Simulation summary

When Cl8RuZr (P-1, triclinic) is calculated with r2SCAN+rVV10, the E_form is -1.4 eV per atom.

We ran r2SCAN+rVV10 on AgPd5Se (P4/mmm, tetragonal) and found that its E_form is -0.1 eV per atom.

When B3NTa5 (Cmcm, orthorhombic) is calculated with r2SCAN, the E_form is -0.9 eV per atom.

When B4SeS3 (R-3m) is calculated with r2SCAN+rVV10, the E_form is -0.4 eV per atom.

We ran r2SCAN on O6P2Zn (P21, monoclinic) and found that its E_form is -2.2 eV per atom. Experiment gives O6P2Zn (phase not stated) a formation enthalpy of -497.9 kcal/mol (single crystal, 298.15 K).

We ran r2SCAN on CrHf2LiN4 (I-4m2, tetragonal) and found that its E_form is -1.5 eV per atom.

We ran PBE on AlAs2Na3 (Ibam, orthorhombic) and found that its E_form is -0.5 eV per atom.

We ran r2SCAN on KNi3P2 (P63/mmc, hexagonal) and found that its E_form is -0.5 eV per atom.

We ran HSE06 on BiCs2F6Tl (Fm-3m, cubic) and found that its E_form is -2.5 eV per atom.

We ran r2SCAN+rVV10 on In2Sn17 (C2, monoclinic) and found that its E_form is 0.1 eV per atom.

When BiNa2O6Ta (R3, rhombohedral) is calculated with r2SCAN+rVV10, the E_form is -2.1 eV per atom.

When C4HoLuNb2 (Imma, orthorhombic) is calculated with r2SCAN, the E_form is -0.6 eV per atom.